Simulation summary

Calculations on LiCaCoF₆ (space group Cc, #9) with PBE+U yield a unit cell volume (Z = 4) of 455.0 Å³. Calculations on Cu₂CoO₃ (space group Cmc2₁, #36) with DFT-r2SCAN yield a unit cell volume (Z = 4) of 268.3 Å³. With DFT-PBEsol, we obtain for V3Fe4 (space group I4/mmm) (remark: doubtful) a unit cell volume of 162.4 Å³ and a number of formula units Z of 2. With DFT-r2SCAN, we obtain for FeCo₂B₄ (space group Immm, #71) a unit cell volume of 106.3 Å³, a number of formula units Z of 2 and a volume per atom of 7.592 Å³. Calculations on Mn₆NiZnC₂ (space group Fm3̄m, #225) with DFT-r2SCAN yield a unit cell volume (40 atoms) of 483.6 Å³ and a volume per atom of 12.09 Å³. With DFT-PBEsol, we obtain for YP (space group Fm-3m) a unit cell volume (8 atoms) of 175.7 Å³. Calculations on Sc₂InAl₂N₅ (space group R3m, #160) with r2SCAN+D3(BJ) yield a unit cell volume (hexagonal axes) of 308.2 Å³ and a number of atoms in the cell of 30. Calculations on MgPtCu2 (space group P4/mmm) with DFT-PBEsol yield a unit cell volume (4 atoms) of 53.57 Å³ and a volume per atom of 13.39 Å³. Calculations on Mg₂Zr₂Cd (space group I4/mmm, #139) with MACE-MPA-0 (machine-learned potential) yield a unit cell volume of 218.8 Å³ and a number of formula units Z of 2. With DFT-HSE06, we obtain for SrSnBr₆ (space group Fm3̄m, #225) a unit cell volume (32 atoms) of 1443 Å³. Calculations on MgCd3S2Se2 (space group Pm) with DFT-r2SCAN yield a unit cell volume of 211.2 Å³ and a number of formula units Z of 1. Calculations on Cu3In2Ge (space group Amm2) with vdW-DF-C09 yield a unit cell volume of 198.0 Å³, a number of formula units Z of 2 and a volume per atom of 16.50 Å³.